| Compound | Symmetry | Functional | r²SCAN energy gap without spin-orbit interaction [eV] |
|---|---|---|---|
| RbTaOBr2Cl2 | C2 | r²SCAN | 2.62 |
| TlAcGeS4 | P21/m | r²SCAN | 2.41 |
| ZnScAlS4 | Imma | r²SCAN | 1.44 |
| Ba2TiNbS6 | R-3m | r²SCAN | 0.23 |
| K2(N3)Cl | P4/mbm | r²SCAN | 4.41 |
| C5H12N2S | C2/c | r²SCAN | 3.38 |
| Sn4I7Br | P3m1 | r²SCAN | 1.85 |
| C18H16 | C2/c | r²SCAN | 2.35 |